First-principles data

[rev-vdW-DF2] MoSnTe4 (space group P-6m2): volume of the conventional unit cell (6 atoms) = 168.5 Å³
[PET-OMat-S (machine-learned potential)] Ni2CoSn (space group Fm-3m): cell volume = 209.9 Å³, number of atoms in the cell = 16, volume per atom = 13.12 Å³